At the r²SCAN+rVV10 level, TiC(100) [Fm3̄m] with an AlGaN₂(010) [Pmc2₁] overlayer (remark: this method missed its lab check) shows a static ε_zz of the film (z along the normal) of 8.78.